r²SCAN+rVV10 gives C15H14N3O2Pd in P-1, triclinic an electron DOS effective mass of 7.7 m_e, an effective conduction band density of states (300 K) of 5.4e+20 per cm³, a ΔE to next CB of 0.10 eV, an effective mass of holes of 11 m_e, a mdh* of 7.9 m_e and a Nv at 300 K of 5.6e+20 per cm³.

r2SCAN predicts that the lead mercury oxide PbHg2O4 in C2/m, monoclinic has an electron DOS effective mass of 0.33 m_e, an effective conduction band density of states (300 K) of 4.9e+18 per cm³, a ΔE to next CB of 4.09 eV, an effective mass of holes of 1.9 m_e, a mdh* of 3.8 m_e and a Nv at 300 K of 1.9e+20 per cm³.

r2SCAN predicts that Ge2O7Ta2 in Cmc21, orthorhombic has an electron DOS effective mass of 1.2 m_e, an effective conduction band density of states (300 K) of 3.2e+19 per cm³, a ΔE to next CB of 0.15 eV, an effective mass of holes of 2.5 m_e, a mdh* of 3.2 m_e and a Nv at 300 K of 1.4e+20 per cm³.

r²SCAN+rVV10 predicts that the rubidium copper phosphide Rb5CuP2 in P63/mmc, hexagonal has an electron DOS effective mass of 0.30 m_e, an effective conduction band density of states (300 K) of 4.2e+18 per cm³, a ΔE to next CB of 0.68 eV, an effective mass of holes of 2.4 m_e, a mdh* of 4.4 m_e and a Nv at 300 K of 2.3e+20 per cm³.

r²SCAN+rVV10 gives the thallium scandium neptunium telluride Tl4Sc3NpTe8 in R-3m, rhombohedral an electron DOS effective mass of 2.8 m_e, an effective conduction band density of states (300 K) of 1.1e+20 per cm³, a separation between the lowest conduction band and the next one of the same spin of 0.00 eV, an effective mass of holes of 0.26 m_e, a mdh* of 0.27 m_e and a Nv at 300 K of 3.5e+18 per cm³.

r2SCAN predicts that ordered Sn0.5Ge0.5PO4 in C2/m, monoclinic has an electron DOS effective mass of 0.58 m_e, an effective conduction band density of states (300 K) of 1.1e+19 per cm³, a ΔE to next CB of 0.55 eV, an effective mass of holes of 2.6 m_e, a mdh* of 5.7 m_e and a Nv at 300 K of 3.4e+20 per cm³.

r2SCAN predicts that NaErP2S6 in P-1 has an electron DOS effective mass of 1.2 m_e, an effective conduction band density of states (300 K) of 3.3e+19 per cm³, a ΔE to next CB of 0.34 eV, an effective mass of holes of 2.1 m_e, a mdh* of 4.2 m_e and a Nv at 300 K of 2.1e+20 per cm³.

r2SCAN predicts that Cs2F6Te in P63mc, hexagonal has an electron DOS effective mass of 1.4 m_e, an effective conduction band density of states (300 K) of 4.3e+19 per cm³, a ΔE to next CB of 0.57 eV, an effective mass of holes of 12 m_e, a mdh* of 22 m_e and a Nv at 300 K of 2.7e+21 per cm³.

r2SCAN predicts that FO4PaSi in C2/m, monoclinic has an electron DOS effective mass of 30 m_e, an effective conduction band density of states (300 K) of 4e+21 per cm³, a ΔE to next CB of 0.05 eV, an effective mass of holes of 2.3 m_e, a mdh* of 3.1 m_e and a Nv at 300 K of 1.4e+20 per cm³.

r²SCAN+U predicts that the rubidium lithium chromium oxide Rb2LiCrO4 in Fddd, orthorhombic has an electron DOS effective mass of 9.2 m_e, an effective conduction band density of states (300 K) of 7e+20 per cm³, a separation between the lowest conduction band and the next one of the same spin of 0.00 eV, a mdh* of 21 m_e, a Nv at 300 K of 2.5e+21 per cm³ and an energy offset ΔE to the next same-spin valence band of 0.00 eV.

r2SCAN predicts that the calcium thorium zirconium phosphide Ca3Th2ZrP6 in C2/m, monoclinic has an electron DOS effective mass of 0.57 m_e, an effective conduction band density of states (300 K) of 1.1e+19 per cm³, a ΔE to next CB of 0.68 eV, an effective mass of holes of 0.47 m_e, a mdh* of 0.72 m_e and a Nv at 300 K of 1.5e+19 per cm³.

r2SCAN predicts that the rubidium scandium plutonium oxide Rb2ScPuO6 in Fm-3m, cubic has an electron DOS effective mass of 17 m_e, an effective conduction band density of states (300 K) of 1.7e+21 per cm³, a separation between the lowest conduction band and the next one of the same spin of 0.00 eV, an effective mass of holes of 7.1 m_e, a mdh* of 27 m_e and a Nv at 300 K of 3.6e+21 per cm³.